DFT results

triclinic In2Al2AsSb3 (P1, no. 1) | DFT-PBEsol | shear modulus (Hill average) 25.87 GPa | Young's modulus (Hill average) 66.38 GPa | Poisson's ratio (Hill average) 0.283 | Vickers hardness (empirical estimate) 3.906 GPa | longitudinal speed of sound in a polycrystal 4.132 km/s | transverse speed of sound in a polycrystal 2.274 km/s
tetragonal Ni3Pd (I4/mmm, no. 139) | MACE-MPA-0 (machine-learned potential) | shear modulus (Hill average) 82.99 GPa | Young's modulus (Hill average) 217.8 GPa | elastic constant C11 262.1 GPa | elastic constant C12 162.3 GPa | elastic constant C13 158.6 GPa | elastic constant C33 259.7 GPa
tetragonal Ca4AsSe2Cl (I4/mmm, no. 139) | DFT (r2SCAN) | shear modulus (Hill average) 31.86 GPa | Young's modulus (Hill average) 77.64 GPa | elastic constant C11 112.8 GPa | elastic constant C12 19.01 GPa | elastic constant C13 18.80 GPa
orthorhombic Co6PdNi5 (Immm, no. 71) | EAM (force field) | shear modulus (Hill average) 65.46 GPa | Young's modulus (Hill average) 174.7 GPa | Poisson's ratio (Hill average) 0.334 | longitudinal speed of sound in a polycrystal 5.365 km/s | transverse speed of sound in a polycrystal 2.676 km/s | elastic Debye temperature 397.1 K
tetragonal HgCd3Te4 (I-42m, no. 121) | PET-OMAD-S (machine-learned potential) | shear modulus (Hill average) 12.44 GPa | Young's modulus (Hill average) 33.82 GPa | elastic constant C11 49.40 GPa | elastic constant C12 35.35 GPa | elastic constant C13 35.46 GPa | elastic constant C33 49.50 GPa
hexagonal KLaO2 (P6_3/mmc, no. 194) | optPBE-vdW | shear modulus (Hill average) 33.16 GPa | Young's modulus (Hill average) 85.40 GPa | elastic constant C11 153.6 GPa | elastic constant C12 54.94 GPa | elastic constant C13 27.08 GPa
tetragonal CuHg2AlSe4 (I-4, no. 82) | PET-MAD-S 1.6 (machine-learned potential) | shear modulus (Hill average) 18.56 GPa | Young's modulus (Hill average) 50.16 GPa | elastic constant C11 70.77 GPa | elastic constant C12 49.48 GPa | elastic constant C13 48.81 GPa | elastic constant C33 69.51 GPa
tetragonal K2AlH5 (P4/mmm, no. 123) | PET-OMat-S (machine-learned potential) | shear modulus (Hill average) 13.28 GPa | Young's modulus (Hill average) 32.35 GPa | elastic constant C11 38.86 GPa | elastic constant C12 1.55 GPa | elastic constant C13 9.39 GPa | elastic constant C33 60.78 GPa